First-principles data

| Formula | Symmetry | Case | experimental value | Theory | Energy of formation [eV per atom] |
|---|---|---|---|---|---|
| Ca2YMg9 | R-3m | - | - | r²SCAN | -0.07 |
| Ba4PbTi3O12 | Pm | - | - | PBEsol | -2.85 |
| LiNi5 | Cmmm | - | - | r²SCAN | 0.04 |
| KBa2P5O15 | Pc | - | - | r²SCAN | -2.67 |
| CoMn2RuN4 | P1 | - | - | r²SCAN | -0.14 |
| C9H14AgN3O5 | P-1 | - | - | r2SCAN+rVV10 | -0.32 |
| Zr4Cu3P8 | P-4m2 | - | - | r²SCAN | -0.91 |
| zincblende GaSb | F-43m | - | formation enthalpy -0.215 eV/atom (298 K) | BEEF-vdW, with its ensemble's spread | -0.18 |
| VCrB2 | Amm2 | 3 + 3 superlattice | - | PET-OMat-S (machine-learned potential) | -0.69 |
| Mn4Nb2O9 | P-3c1 | - | - | r²SCAN | -2.43 |
| PoCl2 | P4/mmm | started as P4/mmm | - | PET-MAD-S 1.6 (machine-learned potential) | -0.30 |
| ScHf3N4 | Pm-3m | - | - | r²SCAN | -2.01 |
| LiLaSiO4 | P21/c | - | - | r²SCAN | -3.21 |
| ordered Mg0.5625Cd0.4375O | P-1 | no spin | - | r2SCANh | -2.16 |
| CdMoN2 | P63mc | - | - | PBEsol | -0.21 |
| C10H8IN3NiO | C2/m | - | - | r2SCAN+rVV10 | -0.04 |